Au2Ba (space group No. 191)
functional: HSE06
lowest optical phonon at the zone centre (negative if imaginary): 48.51 cm⁻¹